Computed values

Crystal & Symmetry & Method & Result \\
\hline
Co2VSb & Fm-3m, no. 225 & r²SCAN & unit cell volume 214.6 Å³; number of atoms in the cell 16 \\
KCaCO3F & P-6m2, no. 187 & GGA-PBEsol & volume of the conventional unit cell 100.0 Å³; number of formula units Z 1; volume per atom 14.29 Å³ \\
beta-HgS & F-43m, no. 216 & MACE-MPA-0+D3(BJ) (machine-learned potential) & unit-cell volume 208.7 Å³; number of atoms in the cell 8 \\
Ag2BiF7 & C2/c, no. 15 & r²SCAN+rVV10 & cell volume V (Z = 4) 645.6 Å³ \\
Au3Cu2Sn & R32, no. 155 & r²SCAN+SOC & volume of the conventional unit cell (hexagonal axes) 325.4 Å³; number of formula units Z 3 \\
WNi2Al & P4/mmm & r²SCAN+rVV10 & unit-cell volume 49.00 Å³; number of atoms in the cell 4 \\
UMnAsN & P4/nmm & r²SCAN+rVV10 & unit cell volume 134.5 Å³; number of formula units Z 2 \\
MgGa2Te4 & P-42m & PET-OMat-S (machine-learned potential) & unit cell volume 233.1 Å³; number of formula units Z 1 \\
ZrTa3Si4 & Pmm2, no. 25 & PET-OMat-S (machine-learned potential) & unit cell volume 133.5 Å³; number of formula units Z 1 \\
SrMgNiPdSi2 & P2/m, no. 10 & PET-OMat-S (machine-learned potential) & cell volume 224.5 Å³; number of formula units Z 2 \\
ordered Sc0.5In0.5N & P3m1, no. 156 & GGA-PBEsol & unit cell volume 58.78 Å³; number of atoms in the cell 4 \\
LuPt & Cmcm & SevenNet-l3i5 (machine-learned potential) & unit cell volume 168.6 Å³; number of formula units Z 4 \\
Mg3Sc2Ru & P4/mmm & TM & unit cell volume (Z = 1) 123.2 Å³ \\
Ga4SnSe7 & Pc, no. 7 & GGA-PBE & unit-cell volume (24 atoms) 677.5 Å³; volume per atom 28.23 Å³ \\
BaSrAl4O8 & P21, no. 4 & r²SCAN & conventional cell volume 399.6 Å³; number of atoms in the cell 28; volume per atom 14.27 Å³ \\
KCrF6 & R-3, no. 148 & r²SCAN+U & unit-cell volume (hexagonal axes) 330.2 Å³; number of atoms in the cell 24 \\
CsTlBa2Br6 & R3, no. 146 & r²SCAN & cell volume V (hexagonal axes) 1364 Å³; number of formula units Z 3; volume per atom 45.47 Å³ \\
NaH & Fm-3m, no. 225 & GGA-PBE & unit cell volume (8 atoms) 113.2 Å³ \\
Al6PbSi4 & R-3c, no. 167 & r²SCAN & volume of the conventional unit cell (hexagonal axes) 1205 Å³; number of atoms in the cell 66; volume per atom 18.26 Å³ \\
Ba2(OH)2IBr & P3m1, no. 156 & r²SCAN & unit cell volume (Z = 1) 201.4 Å³ \\
K2PdH6 & Fm-3m, no. 225 & LAK & cell volume 536.5 Å³; number of formula units Z 4 \\
ZrVSn & P4/nmm, no. 129 & r²SCAN & volume of the conventional unit cell 117.2 Å³; number of formula units Z 2 \\
AgSc2AsSe2 & I-4m2, no. 119 & r²SCAN & unit cell volume 333.3 Å³; number of atoms in the cell 12; volume per atom 27.77 Å³ \\
Ga3SbS4 & I4/mmm, no. 139 & r²SCAN & volume of the conventional unit cell 316.0 Å³; number of formula units Z 2 \\